DFT results

According to r²SCAN+U, SrCrO2 (space group Amm2) has a unit cell volume (24 atoms) of 343.2 Å³.